First-principles data

compound & symmetry & method & result \\
\hline
LuScGe$_{2}$O$_{7}$ & C2, #5 & MACE-MPA-0+D3(BJ) (machine-learned potential) & shear modulus (Hill average) 48.77 GPa; Young's modulus (Hill average) 131.4 GPa; Poisson's ratio (Hill average) 0.347; longitudinal speed of sound in a polycrystal 6.125 km/s; transverse speed of sound in a polycrystal 2.966 km/s; elastic Debye temperature 422.1 K \\
ordered InP$_{0.8}$Sb$_{0.2}$ & I-4, #82 & MACE-MPA-0 (machine-learned potential) & shear modulus (Hill average) 25.32 GPa; Young's modulus (Hill average) 66.80 GPa; elastic constant C11 89.40 GPa; elastic constant C12 43.97 GPa; elastic constant C13 51.07 GPa; elastic constant C33 82.73 GPa \\
Al4NPAs2 & I-4 & GFN1-xTB (tight binding) & shear modulus (Hill average) 35.12 GPa; Young's modulus (Hill average) 91.00 GPa; elastic constant C11 108.7 GPa; elastic constant C12 58.09 GPa; elastic constant C13 59.32 GPa; elastic constant C33 97.83 GPa \\
Sc3FeSe6 & R-3 & r2SCAN meta-GGA & shear modulus (Hill average) 24.67 GPa; Young's modulus (Hill average) 65.70 GPa; elastic constant C11 97.77 GPa; elastic constant C12 43.63 GPa; elastic constant C13 51.20 GPa; elastic constant C33 98.39 GPa \\